Simulation summary

At the hybrid DFT (HSE06) level, Rb8Rh3O8 (C2/m) shows a sizes of the largest moments within atomic spheres (Rh) of 0.75 μB and a sizes of the largest moments within atomic spheres (O) of 0.16 μB.
At the r2SCAN + spin-orbit coupling level, Ca2CrF8Sr (Pmmm, #47) shows an orbital moments (spins along a, Cr) of -0.044 μB.
According to DFT (r2SCAN), AlMn (I41/amd, #141) has a unscreened plasma energy of free electrons of 4.63 eV, a least unscreened plasma energy over polarisations of 3.48 eV, a lowest plasmon of 17.49 eV, a plasmonic quality −ε1/ε2 at 633 nm of 0.16, a sunlight absorbed by an opaque piece of 43 % and a daylight through a 10 nm film of 28 %.
At the DFT (r2SCAN) level, Ba3MoO6 (P21/c, #14) shows a mean electron mass of 0.94 electron masses.
According to DFT (r2SCAN), Pt3In2Sb (Cmcm) has an interband ε2 (3 eV) of 11 and an interband ε2 (5 eV) of 7.5.
At the DFT (r2SCAN) level, CuZnAs (P63mc) shows a bulk modulus of 81 GPa.
According to DFT (r2SCAN), AuLa2Pd3Sn2 (P3m1, #156) has a states at the Fermi level per eV per atom of its element (La 5d) of 0.69, a states at the Fermi level per eV per atom of its element (La 4f) of 0.073, a states at the Fermi level per eV per atom of its element (Pd 4d) of 0.24, a states at the Fermi level per eV per atom of its element (Au 5d) of 0.089, a states at the Fermi level per eV per atom of its element (Sn 5s) of 0.029 and a states at the Fermi level per eV per atom of its element (Sn 5p) of 0.74.
According to r2SCAN+DMFT at 600 K with a fixed double counting, Fe9Rh4Pd3 (Pm-3m) (double counting: fixed, bands: r2scan, kelvin: 600) has a magnetic ions' share of the states at the poorer edge of the gap by DMFT, taken as 0 if there is no gap or a wide band sets it of 0.00 % and a mean lasting moment of the Fe atoms by DMFT of 2.69 μB.
At the r2SCAN with HSE06 band edges level, In replacing Cd (InCd) in ordered Cd0.5Zn0.5GeP2 (I-4, #82) shows a transition level above valence band (+1/0) of 1.82 eV and a transition level below conduction band (+1/0) of 0.02 eV.
At the DFT (r2SCAN) level, Sr3Pt2Sn2 (Pbcm) shows an electrons per atom (filled shells, Pt 5d) of 9.3, a band centre from the Fermi level (filled shells, Pt 5d) of -3.20 eV, an electrons per atom (filled shells, Sn 5s) of 1.6, a band centre from the Fermi level (filled shells, Sn 5s) of -7.50 eV, an electrons per atom (filled shells, Sn 5p) of 3.6 and a band centre from the Fermi level (filled shells, Sn 5p) of -2.23 eV.
According to HSE12, Ge3Se8Te (R-3m, #166) has a calculated band gap of 0.00 eV.
At the DFT (r2SCAN) level, Zr2B (R3m) (remark: without LO-TO splitting) shows a top optical phonon of 733 cm⁻¹.
At the DFT (r2SCAN) level, InPd9Sb2 (P4/mmm, #123) shows a nearest neighbours (Pd–Sb) of 2.79 Å, a nearest neighbours (Pd–Pd) of 2.81 Å and a nearest neighbours (Pd–In) of 2.84 Å.
According to hybrid DFT (HSE06), F replacing Te (FTe) in ordered Mg0.2Cd0.8Te (I-4m2, #119) (Wyckoff position 4f (0, 0.5, 0.05)) has a transition level above valence band (+1/-1) of 1.55 eV and a transition level below conduction band (+1/-1) of 0.31 eV.
According to r2SCAN with HSE06's shift, amorphous Si87Al13 oxynitride with 55% N (remark: a learned potential made the glass) has a calculated Tauc gap of 5.00 eV and a refractive index at 633 nm of 1.826.
At the r2SCAN + spin-orbit coupling level, LiPaRb2Te4 (P2/m, #10) shows a valence spin splitting of 0.00 meV, a valence spin splitting coefficient α of 0.00 eV Å, a conduction spin splitting of 0.00 meV and a conduction spin splitting coefficient α of 0.00 eV Å.
According to r2SCAN with HSE06 band edges, the interface between Pt3Sn and β-Ga2O3(001) (remark: this method failed its lab check) has an electron barrier of 0.79 eV and a hole barrier of 3.39 eV.
According to hybrid DFT (HSE06), EuO6PdSb (P-31c, #163) has a calculated band gap of 2.84 eV.
At the DFT (r2SCAN) level, CoNi6V2 (Fmmm, #69) shows an energy of formation of -0.10 eV per atom.
At the r2SCAN+rVV10 level, MoRb2S4 (Pnma, #62) shows a highest phonon frequency of 514 cm-1, a highest longitudinal phonon frequency at gamma of 514 cm-1, a mean phonon frequency of 178 cm-1, a Debye temperature of the mean phonon frequency of 341 K, a widest phonon gap of 260 cm-1 and a zero point energy of 33.1 meV/atom.
At the DFT (r2SCAN) level, ThNp3S4 (Cmmm) shows an energy of formation of -2.07 eV per atom.
According to DFT (r2SCAN), Ag2Cu2O3 (I41/amd, #141) has an energy of formation of -0.51 eV per atom.
According to r2SCAN+rVV10, R-3m CaCN2(11-20) on P63/mmc WS2(0001) has a work of separation of 0.36 J/m², a shortest distance across of 2.95 Å and an interface dipole of -0.09 eV.
According to DFT (r2SCAN), BaLa2Sc2O7 (P42/mnm) has an energy above hull of 0.0 meV/atom, a cohesive energy of 6.84 eV/atom and a density of 5.85 g/cm³.
At the r2SCAN+rVV10 level, Ba2InLaSe4 (P2/m, #10) shows a bulk modulus of 42 GPa.
According to DFT (r2SCAN), CsMoO2F3 (Imma) has a quadrupole coupling size (Mo) of 3.44 MHz, a highest NQR line (Mo) of 1.03 MHz, a field gradient Vzz (O) of 5.86 ×10²¹ V/m², a field gradient's asymmetry (O) of 0.08, a quadrupole coupling size (O) of 3.63 MHz and a highest NQR line (O) of 1.09 MHz.
At the r2SCAN+rVV10 with HSE06 band edges level, Ta replacing W (TaW) in 2H-S2W (P63/mmc, #194) (Δμ at the growth limit of lowest defect ΔHf) shows a formation energy with Fermi level at valence band top (charge 0) of 0.12 eV and a formation energy with Fermi level at valence band top (charge -1) of 0.22 eV.
According to DFT (r2SCAN), Er4Ge6Os7 (Im-3m, #229) has a colour CIELAB (L*) of 73, a colour CIELAB (a*) of -2, a colour CIELAB (b*) of 3 and a colour CIELAB (C*) of 3.
At the AMSET (on r2SCAN's bands) level, orthorhombic Sb2Se3 (Pnma, #62) shows a mobility of electrons in the photodiode of 46.9 cm²/(V s) and a mobility of holes in the photodiode of 12.0 cm²/(V s).
At the DFT (r2SCAN) level, IrP4 (P21/c) shows a colour CIELAB (L*) of 64, a colour CIELAB (a*) of 3, a colour CIELAB (b*) of -6 and a colour CIELAB (C*) of 7.
At the hybrid DFT (HSE06) level, BrCl2Ni (P-1, #2) shows a sizes of the largest moments within atomic spheres (Ni) of 1.68 μB and a sizes of the largest moments within atomic spheres (Cl) of 0.14 μB.
At the r2SCAN+U level, CoO6Sr2Y (I4/mmm, #139) shows a hole mass (in the ab plane) of 1.2 m_e.